Computed values

## AuPH (C2/c, no. 15)
DFT (r2SCAN) results
unit cell volume (24 atoms): 742.1 Å³

## H$_{4}$SnNI$_{3}$ (R3, no. 146)
DFT (PBEsol) results
unit-cell volume (hexagonal axes): 693.1 Å³
number of atoms in the cell: 27

## Tl$_{2}$MgSe$_{4}$ (R-3m, no. 166)
HSE06+D3(BJ) results
volume of the conventional unit cell (hexagonal axes, Z = 3): 563.8 Å³
volume per atom: 26.85 Å³

## zinc-blende magnesium oxide
DFT (PBEsol) results
volume of the conventional unit cell (8 atoms): 95.68 Å³
volume per atom: 11.96 Å³